Simulation summary

compound & space group & functional & enthalpy of formation [eV per atom] \\
\hline
IrSnAs & Pmn21 & DFT-r2SCAN & -0.34 \\